{"compound": "tetragonal SbTiZn5", "space_group": "P4/mmm", "method": "PBEsol+DMFT", "largest lasting moment of a d shell in the paramagnet [μB]": 0.498, "largest instantaneous moment of a d shell [μB]": 1.840, "mass enhancement of the quasiparticles": 1.292}
{"compound": "rhombohedral Ni3Pd3Pt2", "space_group": "R3m", "system": "P = 16 GPa", "method": "PBEsol+DMFT", "largest lasting moment of a d shell in the paramagnet [μB]": 0.492, "largest instantaneous moment of a d shell [μB]": 1.059, "mass enhancement of the quasiparticles": 1.881}
{"compound": "tetragonal MoO2PSr", "space_group": "P4/mmm", "system": "P = 8 GPa", "method": "PBEsol+DMFT", "largest lasting moment of a d shell in the paramagnet [μB]": 0.166, "largest instantaneous moment of a d shell [μB]": 1.708, "mass enhancement of the quasiparticles": 1.134}
{"compound": "tetragonal Au5Co", "space_group": "P4/mmm", "system": "+1.5% biaxial (001) strain at constant perpendicular cell length", "method": "PBEsol+DMFT", "largest lasting moment of a d shell in the paramagnet [μB]": 1.825, "largest instantaneous moment of a d shell [μB]": 1.955}
{"compound": "tetragonal HfLiTi", "space_group": "P4/nmm", "method": "PBEsol+DMFT", "largest lasting moment of a d shell in the paramagnet [μB]": 0.199, "largest instantaneous moment of a d shell [μB]": 1.648, "mass enhancement of the quasiparticles": 1.105}
{"compound": "tetragonal B2CrW", "space_group": "I41md", "method": "PBEsol+DMFT", "largest lasting moment of a d shell in the paramagnet [μB]": 0.272, "largest instantaneous moment of a d shell [μB]": 1.895, "mass enhancement of the quasiparticles": 1.206}
{"compound": "cubic NiPV6", "space_group": "Pm-3", "method": "PBEsol+DMFT", "largest lasting moment of a d shell in the paramagnet [μB]": 0.338, "largest instantaneous moment of a d shell [μB]": 1.887, "mass enhancement of the quasiparticles": 1.380}
{"compound": "gamma titanium monoaluminide", "method": "PBEsol+DMFT", "largest lasting moment of a d shell in the paramagnet [μB]": 0.309, "largest instantaneous moment of a d shell [μB]": 1.670, "mass enhancement of the quasiparticles": 1.265}